First-principles data

DFT (r2SCAN) predicts that NaPt2Se3 (space group P6_3mc) has a formation energy of -0.68 eV/atom. DFT (r2SCAN) predicts that FeCoPdPt (space group I-4m2) has a volume of 13.6 Å³/atom. hybrid DFT (HSE06) predicts that Mg2PdBi2 (space group Ibam) has a calculated band gap of 0.00 eV. DFT (r2SCAN) gives Hf2RuGa2 (space group P4/mbm) a states at the Fermi level per eV per atom of its element (Hf 5d) of 0.45, a states at the Fermi level per eV per atom of its element (Ru 4d) of 0.48, a states at the Fermi level per eV per atom of its element (Ga 4s) of 0.007 and a states at the Fermi level per eV per atom of its element (Ga 4p) of 0.11.